DFT results

Formula, Symmetry, Method, Volume of the unit cell [Å³], Number of formula units Z, Volume per atom [Å³]
AgCNS, C2/c, GGA-PBEsol, 555.1, 8, 17.35
Sr2Ba3CaN2Sb2, Fmmm, DFT-LDA, 1118, 4, 27.96